{"formula": "Tl₄O₃", "sg": "P2₁/m", "xc": "PBE+D3(BJ)", "cell volume V [Å³]": 278.0, "number of formula units Z": 2}
{"formula": "BaTm₂ZnO₅", "sg": "Pnma", "xc": "HSE06", "volume of the unit cell [Å³]": 478.8, "number of formula units Z": 4, "volume per atom [Å³]": 13.30}
{"formula": "C₃F₅AuClN", "sg": "P2₁/m", "xc": "HSE06+D3", "unit cell volume (22 atoms) [Å³]": 368.3}
{"formula": "Hf₆CO", "sg": "C2/m", "xc": "r2SCAN", "unit cell volume (Z = 2) [Å³]": 282.7}
{"formula": "TiRhAg₂", "sg": "I4/mmm", "xc": "rev-vdW-DF2", "unit cell volume [Å³]": 127.5, "number of formula units Z": 2}
{"formula": "BaMgSe₂", "sg": "P6₃/mmc", "xc": "HSE06", "cell volume (Z = 2) [Å³]": 219.0}
{"formula": "Ca₆SeTe₂S₃", "sg": "C2", "xc": "HSE06", "volume of the unit cell (Z = 2) [Å³]": 641.6}
{"formula": "TlBiS2", "sg": "R-3m", "xc": "r2SCAN", "unit cell volume (hexagonal axes, Z = 3) [Å³]": 327.6}